{"compound": "tetragonal Ba3Hf2O7", "space_group": "I4/mmm", "system": "Va_Hf defect", "method": "r2SCAN with HSE06 band edges", "emission FWHM at room temperature for electron capture in charge state -3 [eV]": 0.53}
{"compound": "tetragonal ordered In0.5Al0.5P", "space_group": "P-4m2", "system": "Va_P defect", "method": "hybrid DFT (HSE06)", "spectral width of the emission at room temperature (h⁺ capture, initial q = 0) [eV]": 0.34}